DFT results

crystal  space group  functional  result
RbKNa2O2  P-3m1  DFT (r2SCAN)  hole mass (in the ab plane) 4.8 m_e; hole mass (along c) 3.0 m_e
monoclinic TlSc(SO₄)₂  C2/m  DFT (r2SCAN)  hole mass (along b) 2.6 m_e; hole mass (at 10° from [10−1]) 6.1 m_e; hole mass (at 8° from [101]) 34 m_e
monoclinic SrCr₂(SeO₃)₄  P2/m  r2SCAN+U  hole mass (along b) 6.1 m_e; hole mass (at 7° from [101]) 25 m_e; hole mass (at 7° from [10−1]) 48 m_e
orthorhombic Ag₂BiO₃  Pnn2  DFT (r2SCAN)  hole mass (along b) 1.0 m_e; hole mass (along c) 1.2 m_e; hole mass (along a) 2.2 m_e
hexagonal RbSc₂InS₄  P6̄m2  DFT (r2SCAN)  hole mass (in the ab plane) 2.0 m_e; hole mass (along c) 0.38 m_e
monoclinic Rb₃ThCl₇  Cm  r2SCAN+rVV10  hole mass (at 4° from the normal to the ab plane) 1.7 m_e; hole mass (along b) 8.6 m_e
orthorhombic Ca₄As₃  Pbam  r2SCAN+rVV10  hole mass (along a) 0.40 m_e; hole mass (along c) 1.5 m_e; hole mass (along b) 1.6 m_e
orthorhombic Ba₂CrF₆  Cmce  r2SCAN+U  hole mass (along b) 5.3 m_e; hole mass (along c) 6.3 m_e
monoclinic Na₂MgZn₂Se₄  C2/m  DFT (r2SCAN)  hole mass (along c) 0.30 m_e; hole mass (along b) 4.0 m_e; hole mass (normal to the bc plane) 27 m_e
C5H3ClCuNS  P21/c  r2SCAN+rVV10  hole mass (along c) 2.7 m_e; hole mass (along b) 8.5 m_e
orthorhombic LaYO₃  Imma  DFT (r2SCAN)  hole mass (along a) 0.81 m_e; hole mass (along c) 1.8 m_e; hole mass (along b) 3.9 m_e
monoclinic ZnCrF₅  C2/c  r2SCAN+U  hole mass (at 3° from c) 6.5 m_e; hole mass (at 3° from the normal to the bc plane) 11 m_e; hole mass (along b) 16 m_e
trigonal Li₁₄P₂O₃N₆  P3̄  DFT (r2SCAN)  hole mass (in the ab plane) 2.2 m_e
tetragonal Rb₄Ca₃Br₁₀  I4/mmm  r2SCAN+rVV10  hole mass (in the ab plane) 3.4 m_e; hole mass (along c) 3.6 m_e
monoclinic CsAgZrS₃  P2₁/m  r2SCAN+rVV10  hole mass (along b) 0.49 m_e; hole mass (along [101]) 1.3 m_e
Sc11Nb3O24  P1  DFT (r2SCAN)  hole mass (along [110]) 4.4 m_e; hole mass (along [1−10]) 34 m_e
orthorhombic K₂BeSiSe₄  Fddd  r2SCAN+rVV10  hole mass (along b) 0.81 m_e; hole mass (along a) 0.81 m_e; hole mass (along c) 5.9 m_e
In2SBr  C2/m  r2SCAN+rVV10  hole mass (at 16° from c) 0.37 m_e; hole mass (along b) 1.6 m_e; hole mass (at 16° from the normal to the bc plane) 2.2 m_e
orthorhombic RbAlF₄  Pmmn  DFT (r2SCAN)  hole mass (along b) 4.7 m_e; hole mass (along c) 9.4 m_e; hole mass (along a) 10 m_e
NiGeF6  R-3  r2SCAN+U  hole mass (in the ab plane) 26 m_e
C5H5BrCuN3O2  P21/c  r2SCAN+rVV10  hole mass (along a) 0.95 m_e; hole mass (along b) 5.7 m_e
rhombohedral Lu₃BiSn₄O₁₄  R3̄m  DFT (r2SCAN)  hole mass (in the ab plane) 7.6 m_e; hole mass (along c) 1.0 m_e
triclinic Ca₄Fe₉O₁₇  P1  r2SCAN+U  hole mass (along a) 1.0 m_e
tetragonal ZnMnO₂  I4̄2d  r2SCAN+U  hole mass (in the ab plane) 3.4 m_e; hole mass (along c) 12 m_e